Calculated properties

According to r²SCAN, SmAuIn (space group No. 189) has a reflectance (450 nm) of 50 %, a reflectance (550 nm) of 52 %, a reflectance (633 nm) of 55 % and a reflectance (650 nm) of 54 %.

At the r²SCAN level, MgAgAu6 (space group P-6m2) shows a reflectance (450 nm) of 55 %, a reflectance (550 nm) of 76 %, a reflectance (633 nm) of 85 % and a reflectance (650 nm) of 86 %.

According to r²SCAN, GaSn (space group No. 221) has a reflectance (450 nm) of 91 %, a reflectance (550 nm) of 91 %, a reflectance (633 nm) of 88 % and a reflectance (650 nm) of 87 %.

At the r²SCAN level, Pd2ZnSi (space group No. 63) shows a reflectance (450 nm) of 51 %, a reflectance (550 nm) of 57 %, a reflectance (633 nm) of 57 % and a reflectance (650 nm) of 57 %.